Calculated properties

| formula | symmetry | case | functional | remark | result | lab value |
|---|---|---|---|---|---|---|
| ZnTeO4 | I41md | - | r2SCAN+rVV10 | - | total magnetic moment per atom 0.00 μB/atom | - |
| monoclinic Au2BiGa | C2/m | - | r2SCAN | - | atomic volume 21.7 A^3/atom | - |
| monoclinic Se2TeZn3 | Cc | - | r2SCAN+rVV10 | - | per cent change in a-axis length for a unit-cell volume change of 1 per cent 0.33; percent change in lattice parameter b per 1% change in volume 0.34; Δc/c (%) per 1% ΔV/V 0.33 | - |
| F-43m BN(110) on monolayer ZrS2 | - | - | r2SCAN+rVV10 | an idealized interface; this method failed its lab check | static (relaxed-ion) inverse interfacial capacitance 9.8 m²/F; interface contribution to EOT (relaxed ions) 3.4 Å | - |
| tetragonal HgSr4Tl3 | I4/mmm | - | r2SCAN | - | reflectance at 450 nm 61 %; reflectance at 550 nm 54 %; reflectance at 633 nm 73 %; reflectance at 650 nm 74 % | - |
| trigonal CdTe4Zn3 | P3m1 | - | PBEsol | - | lowest optical phonon frequency at Γ (imaginary shown as negative) 28.11 1/cm; average lattice thermal conductivity at 300 K 5.799 W m-1 K-1; κL perpendicular to c at 300 K 6.277 W m-1 K-1; κL along the c axis at 300 K 4.844 W m-1 K-1; Tr(κL)/3 at 300 K with zero isotopic mass variance 5.945 W m-1 K-1 | - |
| monoclinic Br6CsIn2Rb | Cm | - | DSH | - | theoretical lowest direct bandgap 5.242 eV | - |
| rhombohedral Ca2MgNi16 | R3m | - | r2SCAN | - | bulk resistivity times mean free path along the axis where the product is largest 17.0 ×10⁻¹⁶ Ω m²; transport spin polarisation 68 % | - |
| tetragonal SiS2 (silicon disulfide) | P42/nmc | - | LDA | - | elastic constant C33 35.22 GPa; elastic constant C44 13.38 GPa; ν (Hill average) 0.269 | - |
| Ru2Zn3Sn2 | Pnma | (101) surface, ending in Sn over Ru and 2 Zn and, on the other side, ending in Zn over Zn and Zn | r2SCAN | - | average surface energy of the two slab faces 1.50 J/m²; average of the principal surface stresses (mean of both faces, tension positive) 1.0 N/m | - |
| Ga3AlP4 | P-43m | holes | HSE06+SOC | - | thermopower S with 1e+18 carriers/cm³ at 600 K 637 μV/K; thermopower S with 1e+19 carriers/cm³ at 600 K 439 μV/K; thermopower S with 1e+20 carriers/cm³ at 600 K 248 μV/K; thermopower S with 1e+21 carriers/cm³ at 600 K 89 μV/K | - |
| rhombohedral Cr3Mg2S8Sc | R-3m | - | r2SCAN+rVV10 | - | orientationally averaged coefficient of linear thermal expansion αL at 300 K from fully quasiharmonic r²SCAN calculations 6.8 ppm/K; percentage of the positive CTE contribution offset by negative-Grüneisen modes at 300 K (r2SCAN) 9 % | - |
| Na8GeAs4 | Fd-3m | interstitial Ge | HSE06 | - | (+2/+1) defect level above the top of the valence band 0.62 eV; (+2/+1) defect level below the bottom of the conduction band 0.08 eV; (+1/0) defect level above the top of the valence band 0.68 eV; (+1/0) defect level below the bottom of the conduction band 0.02 eV | - |
| orthorhombic CoIrLa | Imma | at 10 GPa | r2SCAN | without LO-TO splitting | highest Γ-point phonon frequency 244 1/cm | - |
| monoclinic HfO7Si2V | C2 | at 3 GPa | r2SCAN | - | lowest optical phonon frequency at Γ (imaginary shown as negative) 136.9 1/cm | - |
| orthorhombic O5Sr3Ta | Immm | - | r2SCAN | - | theoretical bandgap energy 0.00 eV | - |
| triclinic C14H10BrN3O3S | P-1 | - | r2SCAN+rVV10 | - | Br quadrupolar coupling constant CQ (absolute value) 547 MHz; highest nuclear quadrupole resonance frequency of bromine 274 MHz | - |
| tetragonal Ga3Nb5 | I4/mcm | - | revPBE | - | unit-cell edge length a 10.401 Å; c 5.102 Å | a = 10.32, c = 5.06 Å (W5Si3 type) |
| tetragonal AgAuZr6 | I4/mmm | - | EAM (force field) | - | atomic volume 22.2 A^3/atom | - |
| rhombohedral AsCaIZn | R-3m | - | MACE-MPA-0+D3(BJ) (machine-learned potential) | - | lowest optical phonon frequency at Γ (imaginary shown as negative) 28.47 1/cm | - |
| tetragonal AgAs2La2MnO2 | P-4m2 | at 600 K | r2SCAN | metallic, and in good metals electrons carry most of the heat; the lattice part leaves out scattering by electrons, so may be too high | κL along a in a single 100 nm grain 1.8 W m-1 K-1; intragranular κ_lat along the b axis (grain size 100 nm) 1.8 W m-1 K-1; intragranular κ_lat along the c axis (grain size 100 nm) 0.45 W m-1 K-1 | - |
| monoclinic NiPS3 (nickel phosphorus trisulfide) | C2/m | - | PBE | - | formation energy -0.25 eV/atom | - |
| Zn2ZrGeN4 | Pmn21 | - | r2SCAN | - | formation energy -0.68 eV/atom | - |
| (10-10) hexagonal Ca3In3Pt2 surface | P-62m | 12.7 Å film | r2SCAN+SOC | doubtful | density of states within about 0.2 eV of the Fermi energy 0.527 states/eV per atom | - |
| triclinic Cr5O16P4 | P-1 | - | r2SCAN+U | without LO-TO splitting | highest Γ-point phonon frequency 1190 1/cm | - |
| MnTe(11-20) grown on ZrGeO4(001) | - | - | r2SCAN+rVV10 | - | work of interfacial separation 0.673 J/m²; d_min (film–substrate) 2.21 Å; interface dipole 1.01 eV | - |
| orthorhombic Ce2S5Th | Pnma | - | r2SCAN | - | Nv at 300 K 5.9e+20 cm⁻³; valence-band separation Ev1 − Ev2 within the VBM spin channel 0.00 eV; absolute VBM↑–VBM↓ separation 1.00 eV | - |
| monoclinic As5LaSi3 | P21 | - | r2SCAN+rVV10 | - | formation energy -0.45 eV/atom | - |
| (0001) hexagonal CuGaZr surface | P63/mmc | CuGa-terminated, with Zr beneath and, on the other side, Zr-terminated, with CuGa beneath | r2SCAN | - | average surface energy of the two slab faces 1.85 J/m²; average of the principal surface stresses (mean of both faces, tension positive) 0.4 N/m | - |
| orthorhombic CoScSn | Pnma | - | r2SCAN | - | first-neighbor distance r(Co–Sn) 2.56 Å; first-neighbor distance r(Sc–Co) 2.72 Å | - |
| tetragonal BaLa2S5Zn | I4/mcm | yttrium on the barium site | HSE06 | - | (+1/0) defect level above the top of the valence band 2.32 eV; (+1/0) defect level below the bottom of the conduction band 0.02 eV | - |
| cubic AsCu3S4 | P-43m | -1% uniaxial strain along [110] | LDA | - | theoretical bandgap energy 0.00 eV | unstrained AsCu3S4 (phase not stated): band gap 1.24 eV (298 K) |